First-principles data

r2SCAN+U+rVV10 gives tetragonal TlMnBr2F (space group P4/mmm) a DOS effective mass md* of the conduction band of 0.26 m_e, a NC (300 K) of 3.4e+18 cm⁻³, a CB1–CB2 separation within the CBM spin channel of 1.31 eV, a valence-band hole effective mass of 0.50 m_e, a m*_DOS,h of 0.47 m_e and a Nv at 300 K of 8e+18 cm⁻³. r2SCAN+U gives Fe2OF2 (space group C2/c) a DOS effective mass md* of the conduction band of 0.52 m_e, a NC (300 K) of 9.3e+18 cm⁻³, a CB1–CB2 separation within the CBM spin channel of 0.57 eV, a valence-band hole effective mass of 25 m_e, a m*_DOS,h of 14 m_e and a Nv at 300 K of 1.3e+21 cm⁻³. r2SCAN+rVV10 predicts that triclinic Y6RuBr10 (space group P-1) has a DOS effective mass md* of the conduction band of 7.8 m_e, a NC (300 K) of 5.5e+20 cm⁻³, a CB1–CB2 separation within the CBM spin channel of 0.00 eV, a valence-band hole effective mass of 8.0 m_e, a m*_DOS,h of 6.4 m_e and a Nv at 300 K of 4e+20 cm⁻³. r2SCAN+U gives LiCr(PO4)F (space group P-1) a DOS effective mass md* of the conduction band of 5.5 m_e, a NC (300 K) of 3.2e+20 cm⁻³, a CB1–CB2 separation within the CBM spin channel of 0.46 eV, an E_CBM(opposite spin) − E_CBM of 1.08 eV, a valence-band hole effective mass of 3.5 m_e and a m*_DOS,h of 4.2 m_e. r2SCAN+rVV10 predicts that rhombohedral ZnTe (space group R-3m) has a DOS effective mass md* of the conduction band of 0.70 m_e, a NC (300 K) of 1.5e+19 cm⁻³, a ΔE to next CB of 1.06 eV, a valence-band hole effective mass of 0.53 m_e, a m*_DOS,h of 1.2 m_e and a Nv at 300 K of 3.1e+19 cm⁻³. Measurements on ZnTe (F-43m) find a hole mass of 0.65 m_e (298 K). r2SCAN+U gives cubic Mg31NiO32 (space group Pm-3m) a DOS effective mass md* of the conduction band of 18 m_e, a NC (300 K) of 1.8e+21 cm⁻³, a CB1–CB2 separation within the CBM spin channel of 0.00 eV, an E_CBM(opposite spin) − E_CBM of 0.84 eV, a valence-band hole effective mass of 6.2 m_e and a m*_DOS,h of 6.1 m_e. r2SCAN+U gives monoclinic MnV3O8 (space group C2) a DOS effective mass md* of the conduction band of 9.8 m_e, a NC (300 K) of 7.8e+20 cm⁻³, a CB1–CB2 separation within the CBM spin channel of 0.16 eV, a valence-band hole effective mass of 5.1 m_e, a m*_DOS,h of 5.6 m_e and a Nv at 300 K of 3.3e+20 cm⁻³. r2SCAN predicts that RbAlSiO4 (space group P63) has a DOS effective mass md* of the conduction band of 0.47 m_e, a NC (300 K) of 8.2e+18 cm⁻³, a ΔE to next CB of 1.93 eV, a valence-band hole effective mass of 3.4 m_e, a m*_DOS,h of 6.0 m_e and a Nv at 300 K of 3.6e+20 cm⁻³. r2SCAN+rVV10 gives C12H8N6 (space group P21/c) a DOS effective mass md* of the conduction band of 4.9 m_e, a NC (300 K) of 2.7e+20 cm⁻³, a ΔE to next CB of 0.00 eV, a valence-band hole effective mass of 6.3 m_e, a m*_DOS,h of 6.8 m_e and a Nv at 300 K of 4.5e+20 cm⁻³. r2SCAN+U gives LiMn2P3O10 (space group P21/m) a DOS effective mass md* of the conduction band of 0.51 m_e, a NC (300 K) of 9.1e+18 cm⁻³, a CB1–CB2 separation within the CBM spin channel of 0.62 eV, a valence-band hole effective mass of 47 m_e, a m*_DOS,h of 24 m_e and a Nv at 300 K of 2.9e+21 cm⁻³. r2SCAN gives Al2(Se2O5)(SeO3)2 (space group Pc) a DOS effective mass md* of the conduction band of 9.8 m_e, a NC (300 K) of 7.6e+20 cm⁻³, a ΔE to next CB of 0.00 eV, a valence-band hole effective mass of 7.3 m_e, a m*_DOS,h of 11 m_e and a Nv at 300 K of 8.7e+20 cm⁻³. r2SCAN gives tetragonal Cs2MgF4 (space group I4/mmm) a DOS effective mass md* of the conduction band of 0.49 m_e, a NC (300 K) of 8.5e+18 cm⁻³, a ΔE to next CB of 0.21 eV, a valence-band hole effective mass of 3.8 m_e, a m*_DOS,h of 8.1 m_e and a Nv at 300 K of 5.7e+20 cm⁻³.